DFT results

Compound  Symmetry  Functional  Gd-5d N(E$_{F}$) per eV per Gd atom  Gd-4f N(E$_{F}$) per eV per Gd atom  Pt-5d N(E$_{F}$) per eV per Pt atom  In-5s N(E$_{F}$) per eV per In atom  In-5p N(E$_{F}$) per eV per In atom
Gd$_{3}$Pt$_{2}$In$_{3}$  P$\bar{6}$2m  r²SCAN  0.71  0.048  0.15  0.037  0.48